Computed values

When TaWN [P3m1] is calculated with PBEsol, the unit cell volume is 37.89 Å³ and the number of atoms in the cell is 3. When Hg₂TeS [R3̄m] is calculated with vdW-DF-cx, the unit cell volume (hexagonal axes) is 281.1 Å³ and the number of formula units Z is 3.